Simulation summary

1. HgO$_6$PtTe in P$\bar{3}$1c: r2SCAN meta-GGA n-type DOS effective mass 0.31 m₀, conduction band effective density of states N$_c$ at 300 K 4.3e+18 cm⁻³, energy separation between the two lowest conduction bands 1.94 eV, m$_h$* 3.4 m₀, valence-band density-of-states effective mass 9.9 m₀, N$_v$ at 300 K 7.8e+20 cm⁻³
2. RbUGeO5 in C2/c: r2SCAN+U n-type DOS effective mass 6.5 m₀, conduction band effective density of states N$_c$ at 300 K 4.2e+20 cm⁻³, separation between the lowest conduction band and the next one of the same spin 0.07 eV, valence-band density-of-states effective mass 36 m₀, N$_v$ at 300 K 5.4e+21 cm⁻³, ΔE to next VB (same spin) 1.00 eV
3. GeNaS$_7$Sm$_3$ in P6$_3$: r2SCAN meta-GGA n-type DOS effective mass 1.5 m₀, conduction band effective density of states N$_c$ at 300 K 4.5e+19 cm⁻³, energy separation between the two lowest conduction bands 0.26 eV, m$_h$* 1.7 m₀, valence-band density-of-states effective mass 2.3 m₀, N$_v$ at 300 K 8.9e+19 cm⁻³
4. LiNdO$_4$Ti in P4/nmm: r2SCAN meta-GGA n-type DOS effective mass 2.4 m₀, conduction band effective density of states N$_c$ at 300 K 9.6e+19 cm⁻³, energy separation between the two lowest conduction bands 0.00 eV, m$_h$* 3.9 m₀, valence-band density-of-states effective mass 12 m₀, N$_v$ at 300 K 9.8e+20 cm⁻³